First-principles data

Task: estimate the r2SCAN+U result for the (01-12) facet of Mo2O3 in No. 167 (on: cation).
Answer: adsorption energy E_ads of CO on a surface metal or metalloid cation -1.16 eV, adsorption energy E_ads of H2O on a surface metal or metalloid cation -1.37 eV and cation-site adsorption energy of CO relative to that of H2O 0.21 eV